* WPt2Ni2 (C2/m): SevenNet-0 (machine-learned potential) (remark: doubtful: it relaxed to a cell whose proportions differ from the given one's by over 8%) volume of the conventional unit cell 135.8 Å³, number of atoms in the cell 10, volume per atom 13.58 Å³
* copper (Cu): GGA-PBEsol volume of the conventional unit cell (4 atoms) 45.43 Å³
* α-quartz SiO2 (P3121): GGA-PBE volume of the conventional unit cell 117.0 Å³, number of formula units Z 3, volume per atom 13.00 Å³
* K2MgS2 (Ibam): r²SCAN volume of the conventional unit cell (Z = 4) 552.0 Å³, volume per atom 27.60 Å³
* GeCl3F3Si (C2/m): r²SCAN+D3(BJ) volume of the conventional unit cell 738.4 Å³, number of atoms in the cell 32
* CuAuI4 (P2/c): GGA-PBE volume of the conventional unit cell 479.6 Å³, number of atoms in the cell 12
* Ti18Al5Sn7N9 (Cm): GGA-PBEsol volume of the conventional unit cell 1105 Å³, number of atoms in the cell 78
* wurtzite zinc telluride (P6_3mc): r²SCAN+rVV10 volume of the conventional unit cell (Z = 2) 112.5 Å³